{"compound": "tetragonal LiZn2AlS4", "space_group": "I-42m", "method": "r2SCAN", "lowest zone-centre optic mode frequency (negative when imaginary) [cm⁻¹]": 101.3, "average electronic part of the relative permittivity": 4.717, "mean long-wavelength refractive index": 2.172, "ne − no": 0.002}
{"compound": "cubic Hf3ZrCN3", "space_group": "Pm-3m", "system": "(110) in-plane biaxial strain of -0.8%", "method": "PET-OMat-S (machine-learned potential)", "lowest zone-centre optic mode frequency (negative when imaginary) [cm⁻¹]": 147.7}
{"compound": "In2Te", "space_group": "C2/m", "system": "-1.5% biaxial strain in the (001) plane", "method": "r2SCAN", "lowest zone-centre optic mode frequency (negative when imaginary) [cm⁻¹]": 22.51}
{"compound": "tetragonal ordered SnS0.5Se0.5", "space_group": "I41/amd", "system": "external pressure of 2 GPa", "method": "HSE06", "lowest zone-centre optic mode frequency (negative when imaginary) [cm⁻¹]": -77.10}
{"compound": "trigonal PdCd2", "space_group": "P-3m1", "method": "r2SCAN", "lowest zone-centre optic mode frequency (negative when imaginary) [cm⁻¹]": 61.48}
{"compound": "HfNb2Mo", "space_group": "P4/mmm", "system": "+4.5% shear strain between [001] and [100]", "method": "PET-OMAD-S (machine-learned potential)", "lowest zone-centre optic mode frequency (negative when imaginary) [cm⁻¹]": 101.0}
{"compound": "monoclinic RhTeS2", "space_group": "C2/m", "system": "(001) in-plane biaxial strain of +2.4%, no out-of-plane cell relaxation", "method": "PBEsol", "lowest zone-centre optic mode frequency (negative when imaginary) [cm⁻¹]": 53.40}
{"compound": "cubic Os3Al", "space_group": "Fm-3m", "method": "HSE06", "lowest zone-centre optic mode frequency (negative when imaginary) [cm⁻¹]": 173.8}
{"compound": "trigonal zinc sulphide", "space_group": "P3m1", "system": "[0001]–[1-100] shear strain: +5.4%", "experiment": "unstrained ZnS (phase not stated): electronic permittivity = 5; unstrained ZnS (sphalerite, F-43m): refractive index = 2.37 (at 589 nm)", "method": "PBEsol", "lowest zone-centre optic mode frequency (negative when imaginary) [cm⁻¹]": 32.42, "average electronic part of the relative permittivity": 6.082, "mean long-wavelength refractive index": 2.466}
{"compound": "Si2CN4", "space_group": "Aea2", "system": "+1.5% shear strain between [001] and [100]", "method": "r²SCAN+D3(BJ)-ATM", "lowest zone-centre optic mode frequency (negative when imaginary) [cm⁻¹]": 96.06, "average electronic part of the relative permittivity": 3.349, "mean long-wavelength refractive index": 1.830}
{"compound": "orthorhombic Ba6NaCd2In3", "space_group": "Immm", "system": "(010) in-plane biaxial strain of +2%, no out-of-plane cell relaxation", "method": "r2SCAN", "lowest zone-centre optic mode frequency (negative when imaginary) [cm⁻¹]": 25.55}
{"compound": "rhombohedral SrMgAuGa", "space_group": "R3m", "method": "PBEsol", "lowest zone-centre optic mode frequency (negative when imaginary) [cm⁻¹]": 39.18}